GGA-PBEsol gives tetragonal KAg<sub>2</sub>VO<sub>4</sub> [#121] a volume of the conventional unit cell of 237.4 Å³ and a number of atoms in the cell of 16.

r2SCAN meta-GGA gives rhombohedral Ge<sub>5</sub>S<sub>2</sub>Se<sub>2</sub>Te [#160] a volume of the conventional unit cell (hexagonal axes) of 707.3 Å³ and a number of formula units Z of 3.

revTPSS predicts that cubic TiRh<sub>3</sub> [#221] has a volume of the conventional unit cell of 55.12 Å³ and a number of atoms in the cell of 4.

r2SCAN meta-GGA predicts that orthorhombic NiGe [#62] has a volume of the conventional unit cell of 106.3 Å³ and a number of atoms in the cell of 8.

r²SCAN+U predicts that monoclinic Li<sub>3</sub>Mn<sub>2</sub>(PO<sub>4</sub>)<sub>3</sub> [#9] has a volume of the conventional unit cell (Z = 4) of 861.6 Å³.

r2SCAN meta-GGA gives rock-salt ScSb [Fm-3m] a volume of the conventional unit cell (8 atoms) of 203.8 Å³.

r2SCAN meta-GGA gives monoclinic CsRbAuP [#11] a volume of the conventional unit cell of 266.6 Å³, a number of atoms in the cell of 8 and a volume per atom of 33.33 Å³.

r2SCAN meta-GGA gives orthorhombic Sr<sub>3</sub>Ni<sub>6</sub>Sb<sub>4</sub>P<sub>2</sub> [#71] a volume of the conventional unit cell (Z = 2) of 578.4 Å³.